We ran hybrid DFT (HSE06) on Mg2CdSe3 in Cc and found that its theoretical energy gap is 2.8 eV.
We ran hybrid DFT (HSE06) on C6H6ClO2PSn in P-1 and found that its theoretical energy gap is 4.5 eV.
We ran DFT (r2SCAN) on YScZn in P6_3/mmc and found that its theoretical energy gap is 0.0 eV.
We ran hybrid DFT (HSE06) on NaCm2F8 in C2/m and found that its theoretical energy gap is 0.0 eV.